Computed values

La₆AsS₅ (space group C2/m, monoclinic) by r2SCAN+rVV10 => second-order elastic constant C11 140 GPa, second-order elastic constant C12 45.8 GPa, second-order elastic constant C13 66.0 GPa, second-order elastic constant C22 141 GPa, second-order elastic constant C23 66.3 GPa, second-order elastic constant C33 120 GPa
ordered Sc₃CSe₀.₅S₁.₅ (space group C2/m, monoclinic) by r²SCAN => second-order elastic constant C46 -6.3 GPa
BiNi₂InO₆ (space group R3, rhombohedral) by r2SCAN+U => second-order elastic constant C15 -0.4 GPa
WO3 (space group Im-3) by r²SCAN => second-order elastic constant C11 200 GPa, second-order elastic constant C12 -32.3 GPa, second-order elastic constant C44 75.1 GPa
Ho₄RhIn (space group F4̄3m, cubic) by r²SCAN => second-order elastic constant C11 115 GPa, second-order elastic constant C12 45.1 GPa, second-order elastic constant C44 34.8 GPa
ScNiB₃ (space group Cmcm, orthorhombic) by r²SCAN => second-order elastic constant C44 153 GPa, second-order elastic constant C55 163 GPa, second-order elastic constant C66 173 GPa
Mg₁₄TiVO₁₆ (space group Pmmm, orthorhombic) by r2SCAN+U => second-order elastic constant C44 133 GPa, second-order elastic constant C55 146 GPa, second-order elastic constant C66 133 GPa
ordered CuTe₀.₂₅Se₀.₅S₀.₂₅ (space group I4̄, tetragonal) by r²SCAN => second-order elastic constant C16 0.5 GPa
Mn₅O₉F (space group P1, triclinic) by r2SCAN+U+rVV10 => second-order elastic constant C45 13.0 GPa, second-order elastic constant C46 34.1 GPa, second-order elastic constant C56 5.9 GPa
HBr phase III (space group Cmc2₁, orthorhombic) by r2SCAN+rVV10 => second-order elastic constant C44 12.5 GPa, second-order elastic constant C55 5.1 GPa, second-order elastic constant C66 6.0 GPa
fergusonite HoTaO₄ (space group C2/c, monoclinic) by r²SCAN => second-order elastic constant C44 68.1 GPa, second-order elastic constant C55 101 GPa, second-order elastic constant C66 70.2 GPa, second-order elastic constant C15 10.8 GPa, second-order elastic constant C25 -7.2 GPa, second-order elastic constant C35 -24.6 GPa
MgCr₂O₂(PO₄)₂ (space group P1, triclinic) by r2SCAN+U => second-order elastic constant C24 10.7 GPa, second-order elastic constant C25 3.2 GPa, second-order elastic constant C26 -8.4 GPa, second-order elastic constant C34 -23.2 GPa, second-order elastic constant C35 -29.5 GPa, second-order elastic constant C36 7.3 GPa